Simulation summary

| crystal | symmetry | theory | result |
|---|---|---|---|
| tetragonal Al8Au4SrSi | P4mm | r2SCAN meta-GGA | Sr 4d PDOS at E_F (states/eV/Sr atom) 0.35; Au 5d PDOS at E_F (states/eV/Au atom) 0.052; Al 3p PDOS at E_F (states/eV/Al atom) 0.26; Si 3p PDOS at E_F (states/eV/Si atom) 0.26 |
| orthorhombic ZnRu3Y3 | Cmcm | r2SCAN meta-GGA | Y 4d PDOS at E_F (states/eV/Y atom) 0.41; Ru 4d PDOS at E_F (states/eV/Ru atom) 0.79; Zn 3d PDOS at E_F (states/eV/Zn atom) 0.020 |
| orthorhombic SnPd2Ca6 | Immm | r2SCAN meta-GGA | Ca 3d PDOS at E_F (states/eV/Ca atom) 0.35; Pd 4d PDOS at E_F (states/eV/Pd atom) 0.080; Sn 5s PDOS at E_F (states/eV/Sn atom) 0.014; Sn 5p PDOS at E_F (states/eV/Sn atom) 0.25 |
| rhombohedral RhNiO2 | R-3m | r²SCAN+U | Ni 3d PDOS at E_F (states/eV/Ni atom) 0.12; Rh 4d PDOS at E_F (states/eV/Rh atom) 0.90; O 2p PDOS at E_F (states/eV/O atom) 0.20 |
| orthorhombic Au6MgCa5 | Immm | r2SCAN meta-GGA | Ca 3d PDOS at E_F (states/eV/Ca atom) 0.66; Au 5d PDOS at E_F (states/eV/Au atom) 0.044 |
| Fe2NiAl | F-43m | r2SCAN meta-GGA | Fe 3d PDOS at E_F (states/eV/Fe atom) 0.31; Ni 3d PDOS at E_F (states/eV/Ni atom) 0.23; Al 3p PDOS at E_F (states/eV/Al atom) 0.21 |
| tetragonal ordered ZrCuGe0.5Si0.5As | P-4m2 | r2SCAN meta-GGA | As 4p PDOS at E_F (states/eV/As atom) 0.090 |
| monoclinic PdRhLa3 | P2_1/c | r2SCAN meta-GGA | La 5d PDOS at E_F (states/eV/La atom) 0.99; La 4f PDOS at E_F (states/eV/La atom) 0.083; Rh 4d PDOS at E_F (states/eV/Rh atom) 0.21; Pd 4d PDOS at E_F (states/eV/Pd atom) 0.099 |
| orthorhombic PdHfSb | Pnma | r2SCAN meta-GGA | Hf 5d PDOS at E_F (states/eV/Hf atom) 0.68; Pd 4d PDOS at E_F (states/eV/Pd atom) 0.13; Sb 5s PDOS at E_F (states/eV/Sb atom) 0.007; Sb 5p PDOS at E_F (states/eV/Sb atom) 0.080 |
| tetragonal AlRh3 | I4/mmm | r2SCAN meta-GGA | Rh 4d PDOS at E_F (states/eV/Rh atom) 0.74; Al 3p PDOS at E_F (states/eV/Al atom) 0.15 |
| Tb3Mn3Ga2Si | P-62m | r2SCAN meta-GGA | Tb 5d PDOS at E_F (states/eV/Tb atom) 0.55; Mn 3d PDOS at E_F (states/eV/Mn atom) 0.50; Ga 4s PDOS at E_F (states/eV/Ga atom) 0.006; Ga 4p PDOS at E_F (states/eV/Ga atom) 0.23; Si 3p PDOS at E_F (states/eV/Si atom) 0.13 |
| tetragonal Au2Pd4Y | I4/mmm | r2SCAN meta-GGA | Y 4d PDOS at E_F (states/eV/Y atom) 0.31; Pd 4d PDOS at E_F (states/eV/Pd atom) 0.22; Au 5d PDOS at E_F (states/eV/Au atom) 0.12 |
| orthorhombic Au3Ca2Sr | Cmmm | r2SCAN meta-GGA | Sr 4d PDOS at E_F (states/eV/Sr atom) 0.84; Ca 3d PDOS at E_F (states/eV/Ca atom) 0.67; Au 5d PDOS at E_F (states/eV/Au atom) 0.049 |
| tetragonal PtCo2Ti2 | P4/mbm | r2SCAN meta-GGA | Ti 3d PDOS at E_F (states/eV/Ti atom) 0.69; Co 3d PDOS at E_F (states/eV/Co atom) 0.33; Pt 5d PDOS at E_F (states/eV/Pt atom) 0.14 |
| monoclinic Sn2Ba3N2 | P2_1/m | r²SCAN+rVV10 | Ba 5d PDOS at E_F (states/eV/Ba atom) 0.14; Sn 5s PDOS at E_F (states/eV/Sn atom) 0.011; Sn 5p PDOS at E_F (states/eV/Sn atom) 0.28; N 2p PDOS at E_F (states/eV/N atom) 0.10 |
| cubic IrCaP | P2_13 | r2SCAN meta-GGA | Ca 3d PDOS at E_F (states/eV/Ca atom) 0.13; Ir 5d PDOS at E_F (states/eV/Ir atom) 0.21; P 3p PDOS at E_F (states/eV/P atom) 0.16 |
| tetragonal Ga3Cu12Ge | P4/mmm | r2SCAN meta-GGA | Cu 3d PDOS at E_F (states/eV/Cu atom) 0.11; Ga 4s PDOS at E_F (states/eV/Ga atom) 0.090; Ga 4p PDOS at E_F (states/eV/Ga atom) 0.48; Ge 4s PDOS at E_F (states/eV/Ge atom) 0.10; Ge 4p PDOS at E_F (states/eV/Ge atom) 0.49 |
| monoclinic NaGeTeO5 | C2/c | r2SCAN meta-GGA | Ge 4s PDOS at E_F (states/eV/Ge atom) 0.005; Ge 4p PDOS at E_F (states/eV/Ge atom) 0.020; Te 5s PDOS at E_F (states/eV/Te atom) 0.17; Te 5p PDOS at E_F (states/eV/Te atom) 0.025; O 2p PDOS at E_F (states/eV/O atom) 0.059 |
| tetragonal AgMg14Sc | P4/mmm | r2SCAN meta-GGA | Sc 3d PDOS at E_F (states/eV/Sc atom) 1.35; Ag 4d PDOS at E_F (states/eV/Ag atom) 0.023 |
| monoclinic Fe3Si4 | C2/m | r2SCAN meta-GGA | Fe 3d PDOS at E_F (states/eV/Fe atom) 0.47; Si 3p PDOS at E_F (states/eV/Si atom) 0.14 |
| orthorhombic Co2MgSc2 | Immm | r2SCAN meta-GGA | Sc 3d PDOS at E_F (states/eV/Sc atom) 0.46; Co 3d PDOS at E_F (states/eV/Co atom) 0.41 |
| Sc5Pt9Ge7 | P-6 | r2SCAN meta-GGA | Sc 3d PDOS at E_F (states/eV/Sc atom) 0.31; Pt 5d PDOS at E_F (states/eV/Pt atom) 0.098; Ge 4s PDOS at E_F (states/eV/Ge atom) 0.008; Ge 4p PDOS at E_F (states/eV/Ge atom) 0.16 |
| rhombohedral Cr3MnTe8 | R-3m | r²SCAN+rVV10 | Mn 3d PDOS at E_F (states/eV/Mn atom) 0.15; Cr 3d PDOS at E_F (states/eV/Cr atom) 0.25; Te 5s PDOS at E_F (states/eV/Te atom) 0.008; Te 5p PDOS at E_F (states/eV/Te atom) 0.40 |
| tetragonal PtNi4Y2Ge3 | P-4m2 | r2SCAN meta-GGA | Y 4d PDOS at E_F (states/eV/Y atom) 0.60; Ni 3d PDOS at E_F (states/eV/Ni atom) 0.72; Pt 5d PDOS at E_F (states/eV/Pt atom) 0.50; Ge 4s PDOS at E_F (states/eV/Ge atom) 0.044; Ge 4p PDOS at E_F (states/eV/Ge atom) 0.45 |